ordered Cs2Te0.5S0.5Se2 [No. 8] was studied in MACE-MPA-0 (machine-learned potential), where its unit-cell volume (20 atoms) equals 838.6 Å³.
Within r²SCAN+rVV10, AcS [Fm-3m] is found to have a volume of the unit cell (Z = 4) of 224.2 Å³.